We ran r²SCAN on B8 barium monoxide and found that its energy separation between the two highest valence bands is 0.00 eV. We ran r2SCAN+rVV10 on monoclinic Se6 Sn1 Tl2 Zr2 (C2/m, no. 12) and found that its energy separation between the two highest valence bands is 0.25 eV.